cubic MgNi<sub>3</sub>B in Pm-3m, no. 221 by DFT (PBEsol) => density 6.30 g/cm³, energy above competing phases 80 meV/atom, states at Fermi level 0.92 per eV per atom
tetragonal Rb<sub>2</sub>TlTaSe<sub>4</sub> in I-42m, no. 121 by MACE-MPA-0 (machine-learned potential) => energy of formation -0.96 eV/atom
monoclinic ordered Na<sub>0.5</sub>Li<sub>0.5</sub>PuBr<sub>4</sub> in P2/m, no. 10 by r2SCAN+U => energy above hull 29 meV/atom, density 4.85 g/cm³
monoclinic VSCl in C2/m, no. 12, 2D slab, 1-layer by PBEsol+SOC => surface ionization energy 5.24 eV